ordered Zr0.5Ti0.5Pd (P21/m)
functional: r2SCAN
remark: metallic, and in good metals electrons carry most of the heat
bulk over shear modulus: 3.40
longitudinal sound speed: 4.86 km/s
transverse sound speed: 2.23 km/s
mean sound speed: 2.51 km/s
Debye temperature: 291 K
minimum lattice thermal conductivity: 0.78 W/(m K)

Eu1 F8 Hf1 Li2 (I-4)
functional: r2SCAN
remark: the magnetic order is undecided
largest atomic moment: 6.73 μB
magnetisation: 0.56 T
lead of parallel spins over the best other order: 0.0 meV per magnetic atom

Gd1 In1 Pd1 Pt1 (P63mc)
functional: r2SCAN
absorption of a small sphere in water (400 to 700 nm): 23 μm²/μm³
absorption of a small sphere in water (700 to 1350 nm): 6.0 μm²/μm³

CuAuAl2Te4 (Pmn21)
functional: HSE06
calculated least direct gap: 1.45 eV
calculated band gap with spin-orbit coupling: 1.30 eV
calculated least direct gap with spin-orbit coupling: 1.30 eV